Simulation summary

crystal	symmetry	system	functional	remark	result	lab value
Cs₈CmO₆	P-1	-	r²SCAN+rVV10 shifted to the HSE06 gap	-	refractive index at long wavelengths 2.01; electronic permittivity 4.04; refractive index at 589 nm 2.09; birefringence at long wavelengths 0.113; birefringence at 589 nm 0.133; onset of direct absorption at 1 per μm 1.91 eV	-
Ni8PtAs2	Cm	-	r2SCAN	-	field gradient Vzz (As) 6.37 ×10²¹ V/m²; field gradient's asymmetry (As) 0.37; quadrupole coupling size (As) 47.9 MHz; highest NQR line (As) 24.5 MHz	-
LiBiS2	R-3m	-	r2SCAN	-	computed band gap 1.76 eV	-
CdSnAsP	Cc	holes	r²SCAN + SOC	The undoped crystal's own electrons and holes change the coefficient by 10 μV/K or more up to 10¹⁸ per cm³ at 600 K and up to 10¹⁹ at 900 K, and the second set's often at heavier doping and lower temperature too. Those values, of which some even have their sign reversed, hang on the gap, and on giving electrons and holes the same relaxation time. r2SCAN usually makes a gap too narrow. HSE06 gives these bands a gap of 0.74 eV	highest power factor over relaxation time (with a coefficient of at least 100 microvolt per K, 300 K) 8.0 ×10¹⁰ W/(m K² s); highest power factor over relaxation time (with a coefficient of at least 100 microvolt per K, 600 K) 33 ×10¹⁰ W/(m K² s)	-
Cs₃MnBr₇	P4/mbm	-	HSE06	-	sizes of the largest moments within atomic spheres (Mn) 3.55 μB	-
y-Y₂Si₂O₇	-	yttrium-site zirconium (Zr_Y)	r²SCAN with HSE06 band edges	further charges may be stable	unpaired electrons (charge +1) 0.00; unpaired electrons (charge 0) 1; unpaired electrons (charge -2) 1; unpaired electrons (charge -3) 0.00	-
ordered CoGa₀.₅Al₀.₅	P4/mmm	(110) surface	r2SCAN	-	adsorption energy of whole NH3 in r2SCAN -0.68 eV	-
L12 CrPt3	Pm-3m	-	HSEsol	-	density of states within about 0.2 eV of the Fermi level 0.986 states/eV per atom; spin polarisation near the Fermi level 43.00 %; largest spin moment on one atom 3.367 μB	ordered moment = 2.22 μB (for Cr, 300 K, ordered alloy)
alpha-SrTa₂O₆	-	holes	r²SCAN + SOC	The holes are so heavy that they may hop rather than move in bands, which the calculation assumes	Seebeck coefficient at 900 K (doping 1e+18 per cm³) 864 μV/K; Seebeck coefficient at 900 K (doping 1e+19 per cm³) 666 μV/K; Seebeck coefficient at 900 K (doping 1e+20 per cm³) 467 μV/K; Seebeck coefficient at 900 K (doping 1e+21 per cm³) 269 μV/K	-
Co6Zn3Si2Ge	Cmmm	-2% biaxial strain in the (001) plane	PBEsol	-	volume 10.9 Å³ per atom	-
Ag₂Cr₃SbS₈	R-3m	-	r²SCAN + SOC	-	orbital moments (spins along c, Ag) 0.003 μB; orbital moments (spins along a, Ag) 0.000 μB	-
Ag₃InAl₂Se₆	I-4	-	r²SCAN+rVV10 and r²SCAN	signs depend on the cell's orientation	piezoelectric strain coefficient (d14) -20.5 pC/N; piezoelectric strain coefficient (d15) 0.7 pC/N; piezoelectric strain coefficient (d31) 0.9 pC/N; piezoelectric strain coefficient (d36) -5.9 pC/N	-
K2AgSb	Cmcm	Te on Sb's site, in the growth that favours it most	r²SCAN+rVV10 with HSE06 band edges	-	formation energy with Fermi level at valence band top (charge +1) 0.06 eV; formation energy with Fermi level at valence band top (charge 0) 1.70 eV; formation energy with Fermi level at valence band top (charge -1) 3.65 eV	-
PtAuCuIn	F222	-	WC	-	density of states within about 0.4 eV of the Fermi level 0.310 states/eV per atom	-
CaY₂TiO₆	R3	on the lattice of CaIn2TiO6	HSE12	-	computed smallest direct gap 6.034 eV	-
LaRuZn4	Cmmm	-	r2SCAN	-	interband ε2 (0.5 eV) 35; interband ε2 (0.75 eV) 28; interband ε2 (1 eV) 20; interband ε2 (1.25 eV) 16; interband ε2 (1.5 eV) 15; interband ε2 (2 eV) 18	-
CsAuUS₃	Cmcm	-	r²SCAN+rVV10 shifted to the HSE06 gap	-	refractive index at long wavelengths 2.37; electronic permittivity 5.64; refractive index at 589 nm 2.58; birefringence at long wavelengths 0.338; birefringence at 589 nm 0.543; onset of direct absorption at 1 per μm 2.43 eV	-
R-Nb₂O₅	-	-1.2% uniaxial strain along [001]	LDA	-	hole mass (harmonic mean over directions) 1.961 m_e; energy relative to the unstrained cell 2.055 meV/atom; uniaxial stress, positive in tension -3.725 GPa	-
Ca(VO)2(PO4)2	Fdd2	-	r²SCAN+U	-	electrons per atom (filled shells, V 3d) 2.9; band centre from the valence band top (filled shells, V 3d) -3.11 eV; electrons per atom (filled shells, P 3p) 1.0; band centre from the valence band top (filled shells, P 3p) -6.20 eV; electrons per atom (filled shells, O 2p) 5.0; band centre from the valence band top (filled shells, O 2p) -3.79 eV	-
LiCuS	P-6m2	-	HSE06	-	computed band gap 0.85 eV	LiCuS (phase not stated): optical gap = 2.0 eV (assuming indirect transition, sputtered film, optical transmission and reflection)
C17H16BrNO3S	P-1	-	r²SCAN+rVV10	-	field gradient Vzz (N) -10.7 ×10²¹ V/m²; field gradient's asymmetry (N) 0.14; quadrupole coupling size (N) 5.27 MHz; highest NQR line (N) 4.14 MHz; field gradient Vzz (S) 5.98 ×10²¹ V/m²; field gradient's asymmetry (S) 0.17	-
Sr₃GeO₅	Pa-3	-	r²SCAN+rVV10	-	shear modulus 41 GPa; Young's modulus 107 GPa	-
B1 ZnSe	-	at 4 GPa	rSCAN	-	computed band gap 0.00 eV	ZnSe (F-43m) at ambient pressure: band gap = 2.67 eV (300 K, direct)
VFeRh₂	P4/mmm	-	r2SCAN	-	unscreened plasma energy of free electrons 5.18 eV; least unscreened plasma energy over polarisations 4.93 eV; lowest plasmon 10.43 eV; sunlight absorbed by an opaque piece 36 %; daylight through a 10 nm film 8 %; width of hyperbolic range 0.00 eV	-